We ran r2SCAN meta-GGA on CuZnP (space group C2) and found that its real part of the dielectric constant at a wavelength of 633 nm is 22 and its imaginary relative permittivity (2nk) at 633 nm is 12.
We ran r2SCAN meta-GGA on Y3Ag4Sn2Si2 (space group Immm) and found that its real part of the dielectric constant at a wavelength of 633 nm is 5.1 and its imaginary relative permittivity (2nk) at 633 nm is 20.